{"compound": "YBiSe3", "space_group": "P21/m", "method": "r2SCAN + spin-orbit coupling", "remark": "The undoped crystal's own electrons and holes change the coefficient by 10 μV/K or more up to 10¹⁸ per cm³ at 900 K, and the second set's often at heavier doping and lower temperature too. Those values hang on the gap, and on giving electrons and holes the same relaxation time. r2SCAN usually makes a gap too narrow. HSE06 gives these bands a gap of 1.04 eV", "undoped Seebeck coefficient (best conducting, 600 K) [μV/K]": 77, "undoped Seebeck coefficient (best conducting, 900 K) [μV/K]": -297, "undoped Seebeck coefficient (second, 600 K) [μV/K]": -412, "undoped Seebeck coefficient (third, 600 K) [μV/K]": 281, "undoped Seebeck coefficient (third, 900 K) [μV/K]": 308}
{"compound": "Hf4Al2CF", "space_group": "P-3m1", "method": "PBEsol", "bulk modulus [GPa]": 122}
{"compound": "Ta2VCo3", "space_group": "R-3m", "method": "PET-OMat-S (machine-learned potential)", "elastic constant C44 [GPa]": 73.55, "highest zone-centre vibration of the computed cell [cm⁻¹]": 341.9, "Poisson's ratio (Hill average)": 0.302, "longitudinal speed of sound in a polycrystal [km/s]": 5.227, "transverse speed of sound in a polycrystal [km/s]": 2.786, "elastic Debye temperature [K]": 392.0}
{"compound": "BaLuTe2Br", "space_group": "P4/mmm", "method": "PET-MAD-S 1.6 (machine-learned potential)", "remark": "without LO-TO splitting", "highest zone-center phonon [cm⁻¹]": 218}
{"compound": "La3GaN4", "space_group": "Pmc21", "method": "r2SCAN", "shear modulus [GPa]": 41, "Young's modulus [GPa]": 107}
{"compound": "rhombohedral YOBr", "space_group": "R-3m", "method": "r2SCAN+rVV10", "electron density of states mass [m_e]": 3.7, "effective density of conduction states at 300 K [per cm³]": 1.8e+20, "distance to the next conduction band [eV]": 1.44, "hole mass [m_e]": 2.1, "hole density of states mass [m_e]": 4.2, "effective density of valence states at 300 K [per cm³]": 2.2e+20}
{"compound": "cubic In8As7P", "space_group": "F-43m", "system": "P 2p level, reference: CoP, in space group 62", "method": "r2SCAN", "binding energy from the valence band top [eV]": 127.85, "binding energy shift [eV]": -1.65, "initial state part of the shift [eV]": -1.83, "screening part of the shift [eV]": 0.18}
{"compound": "C2H18MnN2O12S2", "space_group": "P-1", "method": "r2SCAN+U+rVV10", "magnetic moment [μB per atom]": 0.14}
{"compound": "cubic Os2MnAl", "space_group": "Fm-3m", "method": "r2SCAN", "interband ε2 (3 eV)": 27, "interband ε2 (5 eV)": 11}
{"compound": "hexagonal La2O3", "space_group": "P-3m1", "system": "Hf on La's site next to interstitial O", "method": "HSE06", "remark": "the host may rearrange around Hf_La–O_i(-3)", "net spin moment (charge -3) [μB]": 2}
{"compound": "rhombohedral MnZr(BO3)2", "space_group": "R-3", "system": "(01-12) face, top layer half a layer of O, then half a layer of B2O2, half a layer of O and MnZr", "method": "r2SCAN+U", "moment within spheres of topmost atoms (Mn) [μB]": 4.23}
{"compound": "CsCl-type SrO", "method": "PBE0", "electronic permittivity": 3.88, "lowest optical vibration at Γ [cm⁻¹]": 121, "highest vibration at Γ, with the longitudinal shift [cm⁻¹]": 467, "measured": "SrO (Fm-3m): electronic permittivity 3.3 (square of refractive index)"}